Calculated properties

Crystal	Space group	Method	Result
Na2CaGe	Fm-3m	DFT (PBEsol)	volume of the unit cell (16 atoms) 379.3 Å³
rock-salt strontium monoselenide	Fm-3m	r2SCAN+D3(BJ)	volume of the unit cell 242.6 Å³; number of atoms in the cell 8
Ca2Sc2Sn2O	I4/mmm	r2SCAN meta-GGA	volume of the unit cell 323.3 Å³; number of formula units Z 2; volume per atom 23.09 Å³
BaNb2O6 (barium metaniobate)	Pmma	PET-MAD-S 1.6+D3(BJ) (machine-learned potential)	volume of the unit cell 250.2 Å³; number of formula units Z 2
CoGe2 (cobalt digermanide)	Cmce	r2SCAN meta-GGA	volume of the unit cell (24 atoms) 339.3 Å³
Zr2SnSrO6	P4/mmm	r2SCAN meta-GGA	volume of the unit cell 142.7 Å³; number of atoms in the cell 10; volume per atom 14.27 Å³
Mg6Te5Se	C2/m	MACE-MPA-0 (machine-learned potential)	volume of the unit cell (24 atoms) 617.7 Å³
Li2CdZnBi2	P-4m2	r2SCAN+rVV10	volume of the unit cell 147.4 Å³; number of formula units Z 1
Mn2CuB2	Cmmm	r2SCAN meta-GGA	volume of the unit cell 95.60 Å³; number of formula units Z 2; volume per atom 9.560 Å³
Mn3Mg2O8	R-3m	HSE06 hybrid DFT	volume of the unit cell (hexagonal axes, Z = 3) 422.0 Å³
Hf2ZnMgO6	R3	r2SCAN meta-GGA	volume of the unit cell (hexagonal axes) 342.6 Å³; number of formula units Z 3; volume per atom 11.42 Å³
Pb2EuSb2	P-3m1	r2SCAN+rVV10	volume of the unit cell (Z = 1) 173.7 Å³